Computed values

| Crystal | Space group | Functional | Result |
|---|---|---|---|
| La4Ir3 | I-43d | PBE | unit cell volume (28 atoms) 731.9 Å³; volume per atom 26.14 Å³ |
| Dy3S4 | I-43d | r²SCAN | conventional cell volume (Z = 4) 568.4 Å³ |
| Hf2HgC | Cmcm | PBEsol | unit-cell volume 263.9 Å³; number of formula units Z 4 |
| Sn2Ge2SeTe3 | I4/mmm | r²SCAN | volume of the unit cell 453.4 Å³; number of formula units Z 2 |
| CuGe3Te4 | Cmmm | PET-MAD-S 1.6 (machine-learned potential) | conventional cell volume (Z = 2) 397.0 Å³ |
| SnSi3CGe3 | Pmm2 | LDA | unit-cell volume 153.9 Å³; number of formula units Z 1 |
| CsHg2InSe4 | I222 | LDA | volume of the unit cell (16 atoms) 488.6 Å³ |
| SrNiSi3 | I4mm | PBEsol | volume of the conventional unit cell (Z = 2) 166.7 Å³ |
| Sn2C3Si3 | R3m | PBEsol | unit cell volume (hexagonal axes, Z = 3) 398.2 Å³ |
| TiVOs6B16 | P-6m2 | r²SCAN | unit cell volume (24 atoms) 213.8 Å³ |
| SrCaSn2O6 | Pmn21 | rigid-ion Morse (force field) | unit cell volume 257.0 Å³; number of formula units Z 2 |
| Sr5NbN5 | Pbcm | HSE06 | volume of the conventional unit cell (Z = 4) 850.5 Å³ |
| Rb2NaBiCl6 | Fm-3m | r2SCAN+rVV10 | unit cell volume 1219 Å³; number of atoms in the cell 40 |
| 3R-niobium disulphide | - | optB86b-vdW | volume of the unit cell (hexagonal axes) 173.7 Å³; number of formula units Z 3; volume per atom 19.30 Å³ |
| IrRu7 | Fm-3m | r²SCAN | unit cell volume 438.1 Å³; number of atoms in the cell 32 |
| Sm2BiO2 | I4/mmm | PBEsol | unit cell volume (Z = 2) 210.3 Å³; volume per atom 21.03 Å³ |
| BaAu2Si | R3m | MACE-MPA-0 (machine-learned potential) | cell volume (hexagonal axes, Z = 3) 310.2 Å³ |
| LiYSb2 | P4/nmm | r²SCAN | cell volume (Z = 2) 196.9 Å³; volume per atom 24.61 Å³ |
| tetragonal magnesium cobalt hydride | - | r²SCAN | unit-cell volume 127.5 Å³; number of formula units Z 2 |
| thallium hexachlorostannate (Tl2SnCl6) | Fm-3m | r2SCAN+rVV10 | cell volume 961.6 Å³; number of atoms in the cell 36 |
| Heusler Co2FeSi | - | LDA | cell volume V 165.0 Å³; number of formula units Z 4; volume per atom 10.31 Å³ |
| SrCuSb | P63/mmc | PET-OMat-S (machine-learned potential) | volume of the conventional unit cell (Z = 2) 158.3 Å³ |
| SrIn12Bi6 | R-3 | r2SCAN+rVV10 | conventional cell volume (hexagonal axes, Z = 3) 1690 Å³; volume per atom 29.65 Å³ |
| K2Cu9S6 | Amm2 | r²SCAN | conventional cell volume 600.4 Å³; number of formula units Z 2; volume per atom 17.66 Å³ |